* Na2CaZnAs2 in Pmc21: DFT-HSE06 theoretical E_g (direct) 0.96 eV, theoretical E_g (with SOC) 0.89 eV